First-principles data

Calculations on Li4Bi2NbSbO12 in #44 with MACE-MPA-0+D3(BJ) (machine-learned potential) yield a conventional cell volume of 599.2 Å³ and a number of atoms in the cell of 40.
With PBE, we obtain for B1 SrS a conventional cell volume (8 atoms) of 222.1 Å³.
With r2SCAN, we obtain for Rh15Pt8Sn5 intermetallic in #166 a conventional cell volume (hexagonal axes, 84 atoms) of 1273 Å³ and a volume per atom of 15.15 Å³.
With PBEsol, we obtain for MgZrRh intermetallic in #129 a conventional cell volume (6 atoms) of 107.2 Å³ and a volume per atom of 17.86 Å³.
Calculations on Si7C in #6 with Tersoff (force field) yield a conventional cell volume of 135.6 Å³ and a number of atoms in the cell of 8.
Calculations on Hf2CuC (hafnium copper carbide) in #194 with r2SCAN yield a conventional cell volume of 122.6 Å³, a number of formula units Z of 2 and a volume per atom of 15.33 Å³.
Calculations on LaS in P63/mmc with r2SCAN yield a conventional cell volume of 105.0 Å³ and a number of atoms in the cell of 4.
With PBE, we obtain for GaAlN2 (gallium aluminum nitride) in #160 a conventional cell volume (hexagonal axes) of 134.4 Å³, a number of formula units Z of 3 and a volume per atom of 11.20 Å³.
With r2SCAN, we obtain for full-Heusler Co2FeSi a conventional cell volume (Z = 4) of 175.2 Å³.
With LDA, we obtain for SnGeO2 in #99 a conventional cell volume (4 atoms) of 59.24 Å³.
Calculations on rock-salt TlCl with PET-OMAD-S (machine-learned potential) yield a conventional cell volume of 253.7 Å³ and a number of formula units Z of 4.
With HSE06, we obtain for LiZrCoSi (lithium zirconium cobalt silicide) in #216 a conventional cell volume of 206.4 Å³, a number of formula units Z of 4 and a volume per atom of 12.90 Å³.
Calculations on Li3MoO3F3 in R3 with r2SCAN yield a conventional cell volume (hexagonal axes, Z = 3) of 305.1 Å³.
With SOGGA, we obtain for Ag2Te (silver telluride) in #19 a conventional cell volume (Z = 4) of 259.1 Å³.
Calculations on alpha-quartz SiO2 with PBE+D3(BJ) yield a conventional cell volume (Z = 3) of 109.3 Å³ and a volume per atom of 12.14 Å³.
Calculations on Li7TaO6 (lithium tantalum oxide) in #146 with PET-MAD-S 1.6+D3(BJ) (machine-learned potential) yield a conventional cell volume (hexagonal axes) of 376.7 Å³ and a number of atoms in the cell of 42.